DFT results

According to r2SCAN+rVV10, 413 MAX phase AlTi$_4$N$_3$ (0001) deposited on α-V$_2$C (010) has a work of separation per unit area of 4.98 J m-2, a shortest interatomic distance across the interface of 2.20 Å and a contact potential difference Φ(AlTi$_4$N$_3$) − Φ(V$_2$C) of 1.26 eV.

At the r2SCAN+rVV10 level, the ZrN (110)–Pb (111) interface shows an interface separation energy of 1.80 J m-2, an adhesion energy W$_{ad}$ (capped at twice the metal's surface energy) of 0.93 J m-2, a Young contact angle θ$_Y$ of 0 degrees and an interface spacing of 2.55 Å.

According to r2SCAN+rVV10, F-43m AlAs(110) on Pnma Sr3GeO(100) has a work of separation per unit area of 1.16 J m-2, a shortest interatomic distance across the interface of 2.34 Å and an interface dipole of 2.37 eV.

At the r2SCAN+rVV10 level, the CaF$_2$ (110)–Al (111) interface (remark: this method failed a lab check: a work of adhesion's change between two substrates) shows an interface separation energy of 0.43 J m-2, an adhesion energy W$_{ad}$ (capped at twice the metal's surface energy) of 0.43 J m-2 and a Young contact angle θ$_Y$ of 126 degrees.

At the r2SCAN+rVV10 level, cubic LaZn (100) deposited on fcc Pt (100) shows a work of separation per unit area of 4.82 J m-2, a shortest interatomic distance across the interface of 2.44 Å and a contact potential difference Φ(LaZn) − Φ(Pt) of -1.72 eV.

At the r2SCAN+rVV10 level, the ZnO (11$\bar{2}$0)–Ir (111) interface (remark: this method failed a lab check: a work of adhesion's change between two substrates) shows an interface separation energy of 1.61 J m-2, an adhesion energy W$_{ad}$ (capped at twice the metal's surface energy) of 1.61 J m-2 and a Young contact angle θ$_Y$ of 117 degrees.

According to r2SCAN+rVV10, Cmce P(010) on I4/mcm TlInTe2(100) has a work of separation per unit area of 0.215 J m-2, a shortest interatomic distance across the interface of 3.52 Å and an interface dipole of -0.0495 eV.

According to r2SCAN+rVV10, hexagonal Cr$_2$AlC (0001) deposited on hexagonal Ti$_2$AlC (0001) has a work of separation per unit area of 5.09 J m-2, a shortest interatomic distance across the interface of 2.40 Å and a contact potential difference Φ(Cr$_2$AlC) − Φ(Ti$_2$AlC) of -0.07 eV.

At the r2SCAN+rVV10 level, cubic LaZn (110) deposited on cubic HfN (100) shows a work of separation per unit area of 2.07 J m-2, a shortest interatomic distance across the interface of 2.23 Å and a contact potential difference Φ(LaZn) − Φ(HfN) of 0.96 eV.

According to r2SCAN+rVV10, trigonal La$_2$O$_2$S (0001) deposited on trigonal CaMg$_2$N$_2$ (0001) has a work of separation per unit area of 0.651 J m-2, a shortest interatomic distance across the interface of 2.14 Å and an interface dipole of -0.288 eV.

According to r2SCAN+rVV10, L12 ScRh$_3$ (100) deposited on cubic PbSe (100) (remark: this method failed a lab check: work of separation) has a work of separation per unit area of 2.29 J m-2.

At the r2SCAN+rVV10 level, Pm-3m ZrRh3(110) on Pmc21 AlGaN2(100) [wurtzite (11-20)] (remark: this method failed a lab check: work of separation) shows a work of separation per unit area of 2.49 J m-2.

According to r2SCAN+rVV10, bilayer BiOI has a separation energy per unit area of 0.274 J m-2, a shear stiffness of 14.6 GPa/nm and a vertical distance between the layers' facing surface atoms of 3.13 Å.

At the r2SCAN+rVV10 level, hexagonal Zr (0001) deposited on cubic AlAs (110) (remark: this method failed a lab check: work of separation) shows a work of separation per unit area of 2.57 J m-2.

At the r2SCAN+rVV10 level, the MoB (112)–RuAl (110) interface shows an interface separation energy of 4.75 J m-2, an adhesion energy W$_{ad}$ (capped at twice the metal's surface energy) of 4.75 J m-2, a Young contact angle θ$_Y$ of 41 degrees and an interface spacing of 1.70 Å.

At the r2SCAN+rVV10 level, fcc Ag (111) deposited on trigonal Se (10$\bar{1}$0) (remark: this method failed a lab check: work of separation) shows a work of separation per unit area of 0.75 J m-2.

According to r2SCAN+rVV10, R-3m Bi3Se4(0001) on I4/mmm PbF4(001) (remark: this method failed a lab check: work of separation) has a work of separation per unit area of 1.36 J m-2.

At the r2SCAN+rVV10 level, orthorhombic In$_4$Se$_3$ (010) deposited on monoclinic NdS$_2$ (100) shows a work of separation per unit area of 0.42 J m-2, a shortest interatomic distance across the interface of 3.11 Å and an interface dipole of -0.35 eV.

According to r2SCAN+rVV10, Im-3m Li(111) on Pm-3m ZrRh3(111), fit 3 has a work of separation per unit area of 2.40 J m-2, a shortest interatomic distance across the interface of 2.45 Å and a contact potential difference Φ(Li) − Φ(ZrRh$_3$) of -1.61 eV.

At the r2SCAN+rVV10 level, R-3m RbYS2(0001) on Fm-3m Cs2ZrCl6(110), fit 2 shows a work of separation per unit area of 0.158 J m-2, a shortest interatomic distance across the interface of 3.24 Å and an interface dipole of -1.44 eV.

According to r2SCAN+rVV10, the polar orthorhombic hafnia-type HfO$_2$ (100)–NiAl (110) interface (remark: this method failed a lab check: a work of adhesion's change between two substrates) has an interface separation energy of 1.15 J m-2, an adhesion energy W$_{ad}$ (capped at twice the metal's surface energy) of 1.15 J m-2 and a Young contact angle θ$_Y$ of 115 degrees.

According to r2SCAN+rVV10, bcc Ta (110) deposited on trigonal Sm$_2$O$_2$Se (01$\bar{1}$1) (remark: this method failed a lab check: work of separation) has a work of separation per unit area of 1.73 J m-2.

According to r2SCAN+rVV10, cubic ZnS (100) deposited on hexagonal ZnO (11$\bar{2}$0) has a work of separation per unit area of 1.41 J m-2, a shortest interatomic distance across the interface of 1.92 Å and an interface dipole of -0.416 eV.

According to r2SCAN+rVV10, tetragonal WB (001) deposited on rhombohedral LiRhO$_2$ (0001) (remark: this method failed a lab check: work of separation) has a work of separation per unit area of 0.75 J m-2.